DFT results

r2SCAN meta-GGA predicts that Ba2SrFe3O9 in P-3m1 (+2.25% shear strain between [11-20] and [1-100]) (remark: doubtful: the cells may differ in a second way, such as a distortion that only some of them made, so their differences needn't come from the stated change) has a smallest first-neighbour distance of iron of 1.861 Å and a longest Fe–neighbour distance in the first coordination sphere of 2.089 Å.